According to HSE06+D3, HfSe$_{3}$ (hafnium triselenide) [No. 11] has a volume of the conventional unit cell (Z = 2) of 189.7 Å³ and a volume per atom of 23.71 Å³.
At the r²SCAN+rVV10 level, MnNiGeSb [No. 156] shows a unit cell volume of 68.64 Å³ and a number of atoms in the cell of 4.
According to r²SCAN+U, NbReO$_{6}$ [No. 146] has a volume of the conventional unit cell (hexagonal axes, Z = 3) of 327.8 Å³ and a volume per atom of 13.66 Å³.
At the r²SCAN+rVV10 level, K3TeF7 [Cm] shows a conventional cell volume (22 atoms) of 400.2 Å³.